Simulation summary

Q: What does MACE-MPA-0 (machine-learned potential) give for ordered In0.25Ga0.75As (Pm-3m) (remark: doubtful: the cell and its end members may not have kept one structure)?
A: The energy of mixing from InAs and GaAs in the Fm-3m structure is 37.90 meV/atom.